First-principles data

At the r²SCAN level, GaMg6Ca in #38 shows an electrons per atom (filled shells, Ga 4s) of 1.8, a band centre from the Fermi level (filled shells, Ga 4s) of -5.94 eV, an electrons per atom (filled shells, Ga 4p) of 3.5 and a band centre from the Fermi level (filled shells, Ga 4p) of -2.16 eV. At the r²SCAN level, ZnPt2IrSc4 in #166 shows a computed band gap with spin-orbit coupling of 0.00 eV. According to r2SCAN+rVV10, TlF in P4/nmm has an energy above hull of 0.0 meV/atom, a cohesive energy of 3.51 eV/atom, a density of 9.12 g/cm³ and a formation energy with spin-orbit coupling of -1.802 eV/atom. In the lab, TlF (Pbcm) shows a cohesive energy of 582 kJ/mol (heats of formation). In the lab, TlF (distorted NaCl) shows a formation enthalpy of -326 kJ/mol. In the lab, TlF (α) shows a density of 8.36 g/cm³. According to HSE06, SrRuP2O8 in #12 has a computed band gap of 2.38 eV. At the r²SCAN level, Y3CSe2 in #70 shows a volume of 21.4 Å³/atom. At the r2SCAN+rVV10 level, VMn3Te8 in #166 shows a magnetisation of 0.39 T and a spin polarisation at Fermi level of 57 %. According to PBEsol+DMFT, Al4CuCo in #166 (with the lattice vectors of PtCuAl4) has a largest lasting moment of a d shell in the paramagnet of 0.140 μB, a largest instantaneous moment of a d shell of 1.328 μB and a mass enhancement of the quasiparticles of 1.173. According to r²SCAN, Ga2ZnNi5 in #65 has a width of hyperbolic range of 0.00 eV and a mean interband ε2 from 800 to 2500 nm of 62. At the r²SCAN level, Sr2GeSi in Amm2 shows a mean Bader charge (Sr) of 1.30 e, a mean Bader charge (Ge) of -1.36 e and a mean Bader charge (Si) of -1.24 e. At the r²SCAN level, RTP (rubidium titanyl phosphate) shows a mean electron mass of 6.60 m_e. At the r²SCAN level, AlLi2NaH6 in #146 shows a mean Bader charge (Na) of 0.84 e, a mean Bader charge (Li) of 0.88 e, a mean Bader charge (Al) of 2.37 e and a mean Bader charge (H) of -0.83 e. At the r²SCAN level, AuAgPdFe in #99 shows a net moment of 0.87 μB/atom. At the r²SCAN level, IrNiCoFe in #47 shows a field gradient Vzz (Fe) of 2.72 ×10²¹ V/m², a field gradient's asymmetry (Fe) of 0.44, a field gradient Vzz (Co) of -1.42 ×10²¹ V/m², a quadrupole coupling size (Co) of 14.4 MHz and a highest NQR line (Co) of 3.00 MHz. According to r²SCAN, CePd6Bi in P4/mmm has a states at the Fermi level per eV per atom of its element (Ce 5d) of 0.20, a states at the Fermi level per eV per atom of its element (Ce 4f) of 1.46, a states at the Fermi level per eV per atom of its element (Pd 4d) of 0.17, a states at the Fermi level per eV per atom of its element (Bi 6s) of 0.030 and a states at the Fermi level per eV per atom of its element (Bi 6p) of 0.87. According to HSE06, Mo6CaO12 in #87 has a computed band gap of 1.57 eV. According to r2SCAN+rVV10, NbB(010) [Cmcm]/BN(110) [F-43m], coincidence cell 2 has a shortest distance across of 2.12 Å and an interface dipole of -1.12 eV.